| crystal | symmetry | theory | unit cell volume [Å³] | number of atoms in the cell |
|---|---|---|---|---|
| Al₃InAs₂P₂ | C2, #5 | DFT (PBE) | 378.6 | 16 |